Computed values

CoMn7 (Fm-3m) was studied in r2SCAN+rVV10 (remark: not the ground state; doubtful), where its N(E) within ~0.2 eV of E_F equals 1.299 states/eV per atom.
Sn2BaTe3 (#164) was studied in r2SCAN+rVV10 shifted to the HSE06 gap, where its long-wavelength refractive index equals 3.88, its clamped-ion dielectric permittivity ε(∞) equals 15.0, its n at 589 nm equals 5.59, its double refraction at long wavelengths equals 0.261, its refractive-index anisotropy at 589 nm equals 0.764 and its optical absorption edge at 1 μm⁻¹ (direct transitions only) equals 1.41 eV.
Within r2SCAN meta-GGA, SnAuSm (#186) (remark: metallic, and in good metals electrons carry most of the heat) is found to have a bulk modulus divided by modulus of rigidity of 1.83, a longitudinal sound velocity v_L of 3.71 km s⁻¹, a v_t of 2.08 km s⁻¹, a Debye velocity of 2.32 km s⁻¹, a T_Debye of 238 K and a minimum lattice thermal conductivity of 0.52 W m-1 K-1.
Au3Li3H4F2 (#8) was studied in r2SCAN meta-GGA (remark: without LO-TO splitting), where its maximum zone-center phonon frequency (no LO-TO splitting) equals 2209 cm-1.
Within r2SCAN meta-GGA, Au4Ba2Ge3Sb (#115) (remark: metallic, and in good metals electrons carry most of the heat) is found to have a bulk modulus divided by modulus of rigidity of 3.13, a longitudinal sound velocity v_L of 3.24 km s⁻¹, a v_t of 1.53 km s⁻¹, a Debye velocity of 1.73 km s⁻¹, a T_Debye of 179 K and a minimum lattice thermal conductivity of 0.42 W m-1 K-1.
(SiO2)0.78(ZrO2)0.22 glass was studied in r2SCAN+rVV10 (remark: a learned potential made the glass; this method failed its lab check; its conductivities tend to be low), where its κ_AF(300 K) equals 0.751 W m-1 K-1 and its heat diffusivity at 300 K equals 0.417 mm²/s.
CuGeSbTe (#160) (+3.6% shear deformation between [0001] and [11-20]) was studied in DFT (PBEsol), where its minimum optical phonon frequency ω_min at the Γ point (imaginary modes negative) equals 38.32 cm-1.
Within HSE06 with spin–orbit coupling, mobile electrons in ZrMg2O4 (#12) is found to have a peak τ-scaled power factor σS²/τ at 300 K under the constraint abs(S) ≥ 100 μV K⁻¹ of 4.3 ×10¹⁰ W/(m K² s) and a peak τ-scaled power factor σS²/τ at 600 K under the constraint abs(S) ≥ 100 μV K⁻¹ of 16 ×10¹⁰ W/(m K² s).
Within r2SCAN meta-GGA, Sr3La(CN2)2F5 (Cm) (remark: signs depend on the cell's orientation) is found to have a linear electro-optic coefficient r11 of -1.06 pm/V, a linear electro-optic coefficient r33 of 0.99 pm/V, a linear electro-optic coefficient r13 of -0.92 pm/V and a linear electro-optic coefficient r53 of -0.05 pm/V.
YSe2 (yttrium diselenide) (#12) was studied in HSE06 hybrid DFT, where its calculated VBM–CBM gap equals 2.40 eV.
Within PET-OMAD-S (machine-learned potential), Nb6GaPt (Pm-3) is found to have a mean atomic volume of 16.9 Å³/atom.
A S vacancy (V(S)) in ScCuSrS3 (#63) (8f (0, 0.37, 0.56)) was studied in r2SCAN with HSE06 band edges (remark: further charges may be stable), where its E(+2/+1) - E_VBM equals 1.05 eV, its E_CBM - E(+2/+1) equals 0.83 eV, its E(+1/0) - E_VBM equals 1.24 eV and its E_CBM - E(+1/0) equals 0.65 eV.